Calculated properties

Formula & Space group & Functional & Result \\
\hline
Zr$_{4}$HfGa & P4/mmm & HISS & cell volume V 132.6 Å³; number of formula units Z 1 \\
ScAgTiS$_{4}$ & Imma & PBEsol & cell volume V 556.8 Å³; number of atoms in the cell 28 \\
SbOF3 & Cmc21 & r2SCAN+rVV10 & cell volume V 258.2 Å³; number of atoms in the cell 20 \\
Mg4SSe3 & P-6m2 & PBEsol & cell volume V 188.5 Å³; number of atoms in the cell 8 \\
InAl$_{3}$As$_{4}$ & Cm & PBEsol & cell volume V (16 atoms) 384.7 Å³; volume per atom 24.04 Å³ \\
CdSiP$_{2}$ & I$\bar{4}$2d & r2SCAN & cell volume V (16 atoms) 339.0 Å³; volume per atom 21.19 Å³ \\
InGaNSb & P3m1 & r2SCAN & cell volume V 86.82 Å³; number of atoms in the cell 4 \\
MoCo$_{3}$ & P$\bar{6}$m2 & PET-OMat-S (machine-learned potential) & cell volume V 48.46 Å³; number of atoms in the cell 4 \\
YHf2Ta & Pmm2 & PBE & cell volume V 92.32 Å³; number of atoms in the cell 4 \\
Hf$_{2}$ZrTiS$_{4}$Se$_{4}$ & P1 & r2SCAN+rVV10 & cell volume V (12 atoms) 277.8 Å³ \\
In3GaS4Te2 & Cm & PBEsol & cell volume V 592.0 Å³; number of formula units Z 2; volume per atom 29.60 Å³ \\
K$_{2}$CuF$_{2}$Br$_{2}$ & C2/m & MACE-MPA-0 (machine-learned potential) & cell volume V (Z = 2) 332.8 Å³; volume per atom 23.77 Å³ \\
CdSnO$_{2}$ & Pmn2$_{1}$ & PBEsol & cell volume V 122.5 Å³; number of formula units Z 2; volume per atom 15.31 Å³ \\
Ru$_{3}$Te$_{8}$ & R$\bar{3}$ & r2SCAN & cell volume V (hexagonal axes, 33 atoms) 824.3 Å³; volume per atom 24.98 Å³ \\
Ca2H(BH4)3 & P1 & r2SCAN & cell volume V 190.8 Å³; number of formula units Z 1; volume per atom 10.60 Å³ \\
CaScPt$_{2}$Zn$_{2}$ & P$\bar{3}$m1 & r2SCAN & cell volume V 115.1 Å³; number of atoms in the cell 6 \\
Ga7AlAs8 & P3m1 & GFN1-xTB (tight binding) & cell volume V 379.7 Å³; number of atoms in the cell 16; volume per atom 23.73 Å³ \\
Sc$_{2}$CrO$_{6}$ & C222 & r2SCAN & cell volume V (Z = 2) 283.9 Å³; volume per atom 15.77 Å³ \\
MgRh$_{2}$Al & P4/mmm & LDA & cell volume V 53.69 Å³; number of atoms in the cell 4 \\
Cu3Au-type TiIr$_{3}$ & - & HSE06 & cell volume V (4 atoms) 56.39 Å³ \\
W2Ag2CuAl3 & P4mm & HSE06 & cell volume V 121.8 Å³; number of atoms in the cell 8; volume per atom 15.22 Å³ \\
CsInTe$_{2}$ & C2/c & r2SCAN+rVV10 & cell volume V (64 atoms) 2746 Å³ \\
Nb$_{2}$Pt & P4/nmm & HISS & cell volume V (6 atoms) 101.9 Å³; volume per atom 16.99 Å³ \\
CsTiF$_{4}$ & P4/mmm & PBEsol & cell volume V (Z = 1) 103.6 Å³; volume per atom 17.26 Å³ \\